Calculated properties

When rhombohedral Li3WO3F3 (R3) is calculated with Hartree-Fock, the unit cell volume (hexagonal axes, 30 atoms) is 314.3 Å³. We ran revPBE+D3 on orthorhombic Cs4Ge(P2Se6)2 (Pca21) and found that its volume of the unit cell (84 atoms) is 2624 Å³. When cubic ScZrFeIr (F-43m) is calculated with r²SCAN, the unit cell volume is 265.6 Å³ and the number of formula units Z is 4. We ran PBEsol on hexagonal TiP (P63/mmc) and found that its unit cell volume (8 atoms) is 119.9 Å³. When tetragonal Li2GaAlSe4 (I-42m) is calculated with PBEsol+D3(BJ), the conventional cell volume (16 atoms) is 353.2 Å³ and the volume per atom is 22.08 Å³. When trigonal Mg2Zn2S3Se (P3m1) is calculated with r²SCAN, the conventional cell volume (8 atoms) is 175.4 Å³ and the volume per atom is 21.92 Å³. We ran PET-MAD-S 1.6 (machine-learned potential) on orthorhombic BeGeCTe (I212121) and found that its unit cell volume (16 atoms) is 268.2 Å³ and its volume per atom is 16.76 Å³. When orthorhombic ZnAgIn2Al6 (Amm2) is calculated with HSE06, the conventional cell volume is 393.9 Å³ and the number of formula units Z is 2.